DFT results

The (010) surface of Ca2Cu2Al3 in C2/m (ending in Ca2Cu2Al3 over Ca2Cu2Al3) was studied in r2SCAN, where its direction-averaged surface stress (tensile positive) equals 1.4 N/m. A (010) slab of CuInSeS in Cc, no. 9 (CuS termination above In) was studied in r2SCAN, where its direction-averaged surface stress (tensile positive) equals 0.1 N/m. Within r2SCAN, a (001) slab of Ba2Ni5Ge4 in C2/m, no. 12 (Ba termination above Ge) is found to have a direction-averaged surface stress (tensile positive) of 0.4 N/m. Within r2SCAN, the (100) surface of Er5Mg24 in I-43m (ending in 2 Mg over 2 Er) is found to have a direction-averaged surface stress (tensile positive) of 0.4 N/m. A (101) slab of Ti3C2N in Immm, no. 71 (TiC termination above TiN) was studied in r2SCAN, where its direction-averaged surface stress (tensile positive) equals 0.9 N/m. Within r2SCAN, the (100) surface of RuPS in P21/c (ending in S over Ru) is found to have a direction-averaged surface stress (tensile positive) of 0.2 N/m. Within r2SCAN+rVV10, a (10-1) slab of BiAlS3 in P21/c, no. 14 (S termination above S and S) is found to have a direction-averaged surface stress (tensile positive) of 0.3 N/m. Within r2SCAN, a (011) slab of Ti3Pt5 in Ibam, no. 72 (a half layer of Pt termination above a half layer of Pt and Pt) is found to have a direction-averaged surface stress (tensile positive) of 2.8 N/m. Within r2SCAN, a (110) slab of ZnTa2N4 in Fd-3m, no. 227 (a half layer of Ta termination above N) is found to have a direction-averaged surface stress (tensile positive) of -1.1 N/m. Within r2SCAN, a (101) slab of LaGa2Al2 in I4/mmm, no. 139 (a half layer of La termination above Al) is found to have a direction-averaged surface stress (tensile positive) of 0.9 N/m. Within r2SCAN, a (101) slab of protactinium diphosphide in P4/nmm, no. 129 (P termination above P and Pa) is found to have a direction-averaged surface stress (tensile positive) of 1.0 N/m. The (100) surface of BaSrSn in Pnma (ending in Ba over Sr) was studied in r2SCAN, where its direction-averaged surface stress (tensile positive) equals 0.8 N/m. Within r2SCAN+rVV10, a (10-10) slab of disodium diselenide in P63/mmc, no. 194 (Na (out of NaSe2) termination above 2 Se (out of NaSe2) and 2 Na) is found to have a direction-averaged surface stress (tensile positive) of 0.2 N/m. Within r2SCAN, a (010) slab of SrSn4 in Cmcm, no. 63 (2 Sn termination above Sr) is found to have a direction-averaged surface stress (tensile positive) of -0.6 N/m. Within r2SCAN, a (010) slab of Ca2RuIrGe2 in Ibam, no. 72 (Ca termination above Ge) is found to have a direction-averaged surface stress (tensile positive) of 0.8 N/m. Within r2SCAN+rVV10, a (10-10) slab of Ce3TiSb5 in P63/mcm, no. 193 (Ce termination above Sb) is found to have a direction-averaged surface stress (tensile positive) of 0.5 N/m. Within r2SCAN, a (100) slab of lead tetroxide in Pbam, no. 55 (2 O termination above 3 Pb) is found to have a direction-averaged surface stress (tensile positive) of -0.2 N/m. Within r2SCAN, a (001) slab of TiTa2C3 in Immm, no. 71 (a half layer of TiC termination above TaC) is found to have a direction-averaged surface stress (tensile positive) of 1.3 N/m. Within r2SCAN+rVV10, a (101) slab of orthorhombic cesium lead tribromide (Br termination above Cs) is found to have a direction-averaged surface stress (tensile positive) of 0.1 N/m. A (11-20) slab of B82 Ni2In (Ni2In termination above Ni2In) was studied in r2SCAN, where its direction-averaged surface stress (tensile positive) equals 4.7 N/m. A (001) slab of GdPS in Pnma, no. 62 (S termination above S and Gd) was studied in r2SCAN, where its direction-averaged surface stress (tensile positive) equals 2.8 N/m. Within r2SCAN, a (100) slab of A15 Ta3Sb (a half layer of Ta termination above Ta2Sb) is found to have a direction-averaged surface stress (tensile positive) of 2.3 N/m. Within r2SCAN+rVV10, a (110) slab of SrGaAlTe4 in P4/nbm, no. 125 (a half layer of Sr termination above Te) is found to have a direction-averaged surface stress (tensile positive) of -0.2 N/m. A (110) slab of Co3GaAl2 in P4/mmm, no. 123 (Co3GaAl2 termination above Co3GaAl2) was studied in r2SCAN, where its direction-averaged surface stress (tensile positive) equals 2.6 N/m. Within r2SCAN, a (001) slab of SrNi2As2 in I4/mmm, no. 139 (a half layer of Sr termination above As) is found to have a direction-averaged surface stress (tensile positive) of 0.8 N/m. A (101) slab of Mg2Cd2Te3Se in C2, no. 5 (Mg2Cd2Te3Se termination above Mg2Cd2Te3Se) was studied in r2SCAN+rVV10, where its direction-averaged surface stress (tensile positive) equals 0.2 N/m. Within r2SCAN+U, the (001) surface of FeSnF4 in P-1 (ending in Sn over 2 F) is found to have a direction-averaged surface stress (tensile positive) of -0.3 N/m. A (100) slab of La6As3PS2 in C2/m, no. 12 (La2AsS termination above La2AsP) was studied in r2SCAN+rVV10, where its direction-averaged surface stress (tensile positive) equals 1.1 N/m. Within r2SCAN+rVV10, a (001) slab of CuAu-I ordered In0.5Ga0.5As in P-4m2, no. 115 (a half layer of In termination above As) is found to have a direction-averaged surface stress (tensile positive) of 0.5 N/m. A (001) slab of ThCo in Cmcm, no. 63 (ThCo termination above ThCo) was studied in r2SCAN, where its direction-averaged surface stress (tensile positive) equals 1.6 N/m. A (001) slab of VNiP in Pnma, no. 62 (V termination above P) was studied in r2SCAN, where its direction-averaged surface stress (tensile positive) equals 1.7 N/m. The (110) surface of Ag2SnTe2Se in Cmc21 (ending in SnTeSe over Ag) was studied in r2SCAN+rVV10, where its direction-averaged surface stress (tensile positive) equals 0.3 N/m.